Simulation summary

Within r²SCAN, Lu2CS (space group P63/mmc) is found to have a unit cell volume of 139.8 Å³, a number of formula units Z of 2 and a volume per atom of 17.48 Å³. Within r²SCAN, ordered Mg3.75Hg0.25In (space group P4/mmm) is found to have a volume of the unit cell of 436.6 Å³ and a number of atoms in the cell of 20. ZrScInAl (space group I4/mmm) was studied in vdW-DF3-opt2, where its unit cell volume (16 atoms) equals 324.7 Å³. Au2GeSb (space group R-3m) was studied in GGA-PBEsol, where its unit cell volume (hexagonal axes) equals 247.5 Å³, its number of formula units Z equals 3 and its volume per atom equals 20.63 Å³. B2 IrAl (space group Pm-3m) was studied in GGA-PBEsol, where its conventional cell volume (Z = 1) equals 26.71 Å³ and its volume per atom equals 13.35 Å³. spinel zinc manganese oxide was studied in optB88-vdW, where its cell volume V (28 atoms) equals 305.8 Å³. AgCu5 (space group R32) was studied in PET-OMat-S (machine-learned potential), where its unit cell volume (hexagonal axes, Z = 3) equals 231.7 Å³. Within rVV10, CsLu7S11 (space group Cmce) is found to have a cell volume V (152 atoms) of 3884 Å³ and a volume per atom of 25.55 Å³. Within GGA-PBEsol, BaAg2Tl (space group Pmma) is found to have a unit cell volume of 211.8 Å³, a number of formula units Z of 2 and a volume per atom of 26.48 Å³. Within MACE-MPA-0 (machine-learned potential), Hf6CoSe2 (space group P-62m) is found to have a unit cell volume of 170.2 Å³, a number of formula units Z of 1 and a volume per atom of 18.91 Å³. Within GFN1-xTB (tight binding), Al4PAs3 (space group P-4m2) is found to have a unit cell volume of 172.5 Å³ and a number of formula units Z of 1. Within AM05, CdMgS2 (space group R3m) is found to have a cell volume (hexagonal axes) of 291.7 Å³ and a number of formula units Z of 3.